compound & symmetry & method & net magnetic moment μ [μB/atom] \\
\hline
orthorhombic NiCuKF$_{6}$ & Imma & r2SCAN+U & 0.0 \\
tetragonal LuMn$_{4}$P$_{2}$ & No. 136 & r2SCAN & 0.0 \\
rhombohedral BiYbBr$_{6}$ & R3 & r2SCAN+rVV10 & 0.0 \\
monoclinic AlFeLa$_{2}$O$_{6}$ & C2/m & r2SCAN & 0.5 \\